DFT results

We ran r2SCAN+rVV10 on Cr(110) on ZrSiO4(101) (zircon structure) and found that its equilibrium interface separation d_eq is 1.95 Å.
When AgMg(110) on In2O3(110) (bixbyite structure) is calculated with r2SCAN+rVV10, the equilibrium interface separation d_eq is 2.03 Å.
When Pt3Sn(111)/B-type pentoxide-structured Ta2O5(110) is calculated with r2SCAN+rVV10, the equilibrium interface separation d_eq is 2.19 Å.
We ran r2SCAN+rVV10 on Sn(100)/zircon-structured ScPO4(100) and found that its equilibrium interface separation d_eq is 2.47 Å.
We ran r2SCAN+rVV10 on Ir(001)/rock salt-structured KBr(001) and found that its equilibrium interface separation d_eq is 2.61 Å.
When Pt(111) on BaO(001) (rock salt structure) is calculated with r2SCAN+rVV10, the equilibrium interface separation d_eq is 2.37 Å.
We ran r2SCAN+rVV10 on Ga(010)/β-YF3-structured YF3(111) and found that its equilibrium interface separation d_eq is 1.48 Å.
We ran r2SCAN+rVV10 on Al(111) on Ta-ended TaN(0001) (tungsten carbide structure) and found that its equilibrium interface separation d_eq is 2.34 Å.
We ran r2SCAN+rVV10 on Pt(111)/Al2O3(100) (β-gallia type) and found that its equilibrium interface separation d_eq is 2.71 Å.
When Cu3Au(111)/C(001) (diamond type) is calculated with r2SCAN+rVV10, the equilibrium interface separation d_eq is 1.88 Å.
When 1L-TiS3/TaN(100) is calculated with r2SCAN+rVV10 (remark: the sheet didn't stay whole), the interfacial separation d_int is 2.477 Å, the contact work function is 3.147 eV and the sheet-induced vacuum level shift is 1.699 eV.
When In(101)/BN(110) (zinc blende type) is calculated with r2SCAN+rVV10, the equilibrium interface separation d_eq is 2.72 Å.